orthorhombic CaAgAuAl₂ (Imm2) was studied in DFT-r2SCAN, where its real relative permittivity (n² − k²) at 633 nm equals -13 and its absorptive part ε2 of the complex permittivity for 633 nm light equals 14.
Within rev-vdW-DF2, tetragonal Mn₂CoZn (P4mm) (+1.5% biaxial strain in the (100) plane) is found to have a magnetic moment per atom of 1.7 μB/atom.
Within r2SCAN+U, tetragonal Na₂CuOsO₆ (I4/m) is found to have a crystallographic density Dx of 5.88 g cm⁻³.
Pd (111) deposited on SnO₂ (100) (rutile structure) was studied in r2SCAN+rVV10 with HSE06 band edges, where its barrier height ΦBn equals 0.22 eV.
Within DFT-r2SCAN, rhombohedral Co₃Al₃Si (R3̄m) is found to have a Drude plasma frequency of 5.45 eV, a r.m.s. Fermi speed of 6.28 ×10⁵ m/s, a ρλ of 10.7 ×10⁻¹⁶ Ω m², a minimum plasma energy ħω_p of 5.37 eV, a highest plasma frequency ωp in any direction of 5.49 eV and an electrical resistivity times electron mean free path (ρ·λ) for transport along the best axis of 10.6 ×10⁻¹⁶ Ω m².
Within DFT-r2SCAN, triclinic Nd₂MoTe₄O₁₄ (P1̄) is found to have a principal EFG component Vzz at the Mo site of 2.94 ×10²¹ V/m², an asymmetry parameter of the electric field gradient at Mo of 0.54, a size of the Mo NMR quadrupolar coupling CQ of 1.56 MHz and a highest nuclear quadrupole resonance frequency of molybdenum of 0.445 MHz.
tetragonal ordered HfIn₀.₈Al₀.₂ (P4/mmm) was studied in DFT-r2SCAN, where its DOS(EF) equals 0.56 per eV per atom.
BaCaHf2O6 (Pmm2) was studied in DFT-PBEsol, where its volume equals 14 Å³ per atom.
cubic SrPt₄Sn₁₂ (Im3̄) was studied in DFT-r2SCAN, where its average Bader charge of Sr equals 1.41 e, its average Bader charge of Pt equals -1.25 e and its average Bader charge of Sn equals 0.30 e.
Sc4RhCu2Al (R-3m) was studied in DFT-r2SCAN, where its dNN(Sc–Rh) equals 2.70 Å, its dNN(Sc–Cu) equals 2.74 Å and its dNN(Sc–Al) equals 2.88 Å.
interstitial bromine at the interface of Si₀.₇₅Ge₀.₂₅ grown on (110)-oriented silicon (1.19×10¹⁴ per cm²) was studied in DFT-HSE06 (remark: another sort of site lies lower; the alloy is an ordered stand-in), where its dopant segregation energy (interface minus Si bulk) equals -0.09 eV, its segregation energy from bulk Si₀.₇₅Ge₀.₂₅ equals 0.01 eV and its partition energy ΔE_part (Si₀.₇₅Ge₀.₂₅ − Si) equals -0.11 eV.
Within DFT-r2SCAN, tetragonal Cu₂MgGaS₄ (I4̄2m) is found to have a worst-axis ρ0λ of 38.7 ×10⁻¹⁶ Ω m² and a transport spin polarization of -42 %.
Within r2SCAN+D3(BJ)-ATM, a neutral hafnium-on-tin antisite (HfSn) in rhombohedral Mg₂HfSnO₆ (R3) (40-atom cell, from the pure elements) is found to have an energy of formation of -5.6 eV.
Within DFT-r2SCAN, hexagonal Ti₅Zn (P6̄2m) is found to have a worst-axis ρ0λ of 58.9 ×10⁻¹⁶ Ω m² and a transport spin polarization of -2 %.
Within r2SCAN+rVV10, monoclinic CuZrSbO₅ (Cc) is found to have a magnetic moment per atom of 0.0 μB/atom.
Within DFT-r2SCAN, tetragonal Sr₂Au₄In₃Al (P4̄m2) is found to have a spectral width of the hyperbolic regime of 0.00 eV and a mean ε2 over 800–2500 nm (interband only, no Drude term) of 38.